{"formula": "Nb2Se", "sg": "P4/nmm", "xc": "rVV10", "unit cell volume (6 atoms) [Å³]": 118.9}
{"formula": "Mg3CoAl9Si5 (magnesium cobalt aluminum silicide)", "sg": "P-62m", "xc": "PBE", "unit-cell volume (Z = 1) [Å³]": 298.1}
{"formula": "intermetallic CoAl5", "sg": "Pmmm", "xc": "EAM (force field)", "cell volume V (6 atoms) [Å³]": 93.86, "volume per atom [Å³]": 15.64}
{"formula": "Ba3 S1 Se2", "sg": "P-3m1", "xc": "r²SCAN+rVV10", "volume of the unit cell (Z = 1) [Å³]": 209.3}
{"formula": "intermetallic HfZrNi6", "sg": "P-6m2", "xc": "r²SCAN", "unit-cell volume [Å³]": 101.3, "number of atoms in the cell": 8, "volume per atom [Å³]": 12.66}
{"formula": "LiNiP3O9", "sg": "R3", "xc": "r²SCAN+U", "volume of the unit cell (hexagonal axes, 42 atoms) [Å³]": 595.1}
{"formula": "Fe2GaO4 (iron gallium oxide)", "sg": "P4122", "xc": "HSE06", "volume of the conventional unit cell (Z = 4) [Å³]": 294.8}
{"formula": "MnCo3Ni6", "sg": "P21/m", "xc": "PET-OMat-S (machine-learned potential)", "conventional cell volume (Z = 2) [Å³]": 221.1}